GGA-PBE predicts that Ag6Mo10O33 (P-1) (remark: it relaxed far from the starting structure) has a volume of the unit cell of 722.3 Å³ and a number of formula units Z of 1.